Calculated properties

| formula | space group | functional | remark | result |
|---|---|---|---|---|
| Zr2Mo | Fmmm | HSEsol | - | unit cell volume (Z = 4) 239.1 Å³ |
| rhombohedral TiZr2Si (titanium zirconium silicide) | R-3m, no. 166 | SevenNet-l3i5 (machine-learned potential) | not the ground state | unit cell volume (hexagonal axes, 12 atoms) 221.3 Å³ |
| monoclinic LaLu5N6 (lanthanum lutetium nitride) | C2/m, no. 12 | PET-MAD-S 1.6 (machine-learned potential) | - | unit cell volume (24 atoms) 334.7 Å³ |
| monoclinic Hf5ZrN4 (hafnium zirconium nitride) | C2/m, no. 12 | DFT (r2SCAN) | - | unit cell volume 280.0 Å³; number of formula units Z 2 |